First-principles data

We ran DFT (r2SCAN) on B migration by the interstitial mechanism in ZnSe (zinc-blende, charge +3) (remark: this method missed its lab check) and found that its Em (3D) is 1.06 eV.
We ran r²SCAN+U on Ca3Mo2O7 (Cmc21) and found that its 4d-projected electron count per Mo site in the occupied bands is 3.8, its mean energy of the filled molybdenum 4d states measured from the valence band edge is -3.99 eV, its 2p-projected electron count per O site in the occupied bands is 5.1 and its mean energy of the filled oxygen 2p states measured from the valence band edge is -3.71 eV.
We ran DFT (r2SCAN) on N3ScZr2 (P-3m1) (spin-orbit: if heavy) and found that its 300 K resistivity of 8-nm-wide square nanowires from r2SCAN, corrected for spin-orbit interaction where applicable is 25.5 micro-ohm cm.
We ran r²SCAN+rVV10 on Co(0001) on YAlO3(100) (orthorhombic perovskite structure) and found that its metal–substrate distance is 1.84 angstrom.
When Mg5Zn4Ga (P4/mmm) is calculated with DFT (r2SCAN), the absorption cross section per particle volume (C_abs/V) for a small sphere immersed in water, 400 to 700 nm is 9.0 μm²/μm³ and the absorption cross section per particle volume (C_abs/V) for a small sphere immersed in water, 700 to 1350 nm is 0.76 μm²/μm³.
We ran DFT (r2SCAN) on CuGe3La2Pt4 (P-4m2) and found that its La-site Vzz is -2.62 ×10²¹ V/m², its EFG asymmetry parameter η at the La site is 0.10, its size of the La NMR quadrupolar coupling CQ is 13.0 MHz, its highest La NQR frequency is 2.79 MHz, its Cu-site Vzz is 2.66 ×10²¹ V/m² and its EFG asymmetry parameter η at the Cu site is 0.00.
We ran DFT (r2SCAN) on Cl18KNb6Sc (R3) and found that its mean energy of the filled chlorine 3p states measured from the valence band edge is -4.38 eV.
We ran r²SCAN+rVV10 on Cl5Na2Pd (Cmcm) and found that its Fermi-level density of states is 0.076 per eV per atom.
We ran sX-LDA on GaIO6Sn (P312) and found that its calculated bandgap is 1.68 eV.
When BiNiO6Sb (P42nm) is calculated with r²SCAN+U shifted to the HSE06 gap, the refractive index perpendicular to the c axis at 589 nm is 2.51 and the index of refraction for c-polarized light (589 nm) is 2.48.
We ran DFT (r2SCAN) on NbNiPt2 (Pmmn) and found that its average interband dielectric loss factor ε″ over the 800–2500 nm band is 34.
We ran r²SCAN+rVV10 on Hf7O16Zr (I-4m2) and found that its magnetic moment is 0.00 μB per atom.
When a substitutionally disordered alloy of In0.75Mo0.25P (F-43m) is calculated with r²SCAN+rVV10, the alloy mixing energy E_mix is 92.6 meV atom⁻¹, the solid-solution interaction parameter W is 0.988 eV per shared site, the calculated density is 4.83 g/cm^3 and the relative volume deviation from Vegard's law is 0.9 %.
When Na2GdYO4 (I-4m2) is calculated with DFT (r2SCAN), the conduction-band effective mass parallel to the ab plane is 0.51 m₀ and the electron effective mass along c is 0.39 m₀.
We ran DFT (r2SCAN) on Sc4RhZnGa2 (R-3m) (remark: metallic, and in good metals electrons carry most of the heat) and found that its K/G is 2.19, its longitudinal acoustic velocity is 5.30 km s⁻¹, its transverse acoustic velocity is 2.82 km s⁻¹, its mean sound speed is 3.15 km s⁻¹, its Debye temperature is 358 K and its minimum lattice contribution to the thermal conductivity is 0.88 W m⁻¹ K⁻¹.
We ran r²SCAN+U+rVV10 on CrF6InSn (P3m1) and found that its calculated bandgap is 2.66 eV.